Computed values

Within DFT (r2SCAN), Ag10PtAu (space group Fmmm) is found to have a longest distance from Au to its first shell of neighbours of 2.893 Å.